First-principles data

Q: What does optB86b-vdW give for full-Heusler HfNi$_2$Sn (Fm$\bar{3}$m)?
A: The unit cell volume is 242.7 Å³ and the number of formula units Z is 4.

Task: estimate the DFT-r2SCAN result for Nb$_3$Fe$_8$Pt (P3m1).
Answer: unit cell volume 160.8 Å³ and number of atoms in the cell 12